First-principles data

According to DFT (r2SCAN), Sc2Co2Ru2SnSb (space group P4mm) has a density ρ of 8.73 g/cm3, an E_hull (compound itself excluded from the hull) of 55 meV atom⁻¹, a cohesive energy per atom of 4.98 eV atom⁻¹ and a D(E_F) of 0.19 per eV per atom.
According to DFT (r2SCAN), SrLa3SbSe4 (space group R3) has a density ρ of 5.87 g/cm3, an E_hull (compound itself excluded from the hull) of 63 meV atom⁻¹ and a cohesive energy per atom of 5.03 eV atom⁻¹.
According to r²SCAN+U, Ni2MoO6 (space group P-1) has a density ρ of 3.97 g/cm3 and an E_hull (compound itself excluded from the hull) of 175 meV atom⁻¹.
At the r²SCAN+rVV10 level, R-Nb2O5 (space group C2/m) (no spin) shows a density ρ of 4.53 g/cm3 and a cohesive energy per atom of 6.87 eV atom⁻¹. Experimentally, Nb2O5 (phase not stated) has a density of 4.47 g/cm³ (given as specific gravity) and a cohesive energy of 6.85 eV per atom (atomization enthalpy at 298 K, from measured heats, thermochemical cycle).